Computed values

According to r2SCAN, Sc4Ag3Zn [P4/mmm] has a C_abs/V of a small sphere in water (400–700 nm) of 25 μm²/μm³ and a C_abs/V of a small sphere in water (700–1350 nm) of 9.6 μm²/μm³.

According to r2SCAN+rVV10, trigonal NiPtTe2 (nickel platinum telluride) [P3m1, trigonal] has a C_abs/V of a small sphere in water (400–700 nm) of 22 μm²/μm³ and a C_abs/V of a small sphere in water (700–1350 nm) of 5.9 μm²/μm³.